r²SCAN+rVV10 run on cubic MgSe(100)/orthorhombic Ba₃GeO(010) interface finished: work of separation = 0.70 J m-2, minimum distance across the interface d_min = 1.93 Å, interfacial dipole = 1.31 eV
r²SCAN run on rubidium sodium magnesium germanide (Rb₁₃NaMgGe₁₆) (#14), (102)-oriented surface finished: surface energy γ = 0.3 J m-2
r²SCAN run on Mg14ZnGa (P-6m2) finished: Im ε_inter at ħω = 0.5 eV = 153, Im ε_inter at ħω = 0.75 eV = 148, Im ε_inter at ħω = 1 eV = 71, Im ε_inter at ħω = 1.25 eV = 55, Im ε_inter at ħω = 1.5 eV = 35, Im ε_inter at ħω = 2 eV = 12
r²SCAN run on Zr-Mn-Fe compound Zr₃Mn₇Fe₂ (#166) finished: atomic volume = 15 Å^3/atom
r²SCAN+rVV10 run on LaCuSe2 (P21/c), at 300 K finished: median group velocity vg of the heat carriers in the most thermally resistive direction = 0.90 km/s, median relaxation time of heat-carrying phonons along the lowest-κ direction = 1.9 ps
r²SCAN+rVV10 run on Pmmn Ag3Sn(001) on P63/mmc La(0001) finished: work of separation = 2.10 J m-2, minimum distance across the interface d_min = 2.99 Å, Φ(film) − Φ(substrate) = 1.08 eV
PBEsol run on CsLiZnO2 (I-4m2) finished: atomic volume = 15 Å^3/atom
r²SCAN run on Y-Ag-Zn compound YAg₄Zn₂ (#139) finished: reflectance (λ = 450 nm) = 51 %, reflectance (λ = 550 nm) = 64 %, reflectance (λ = 633 nm) = 68 %, reflectance (λ = 650 nm) = 69 %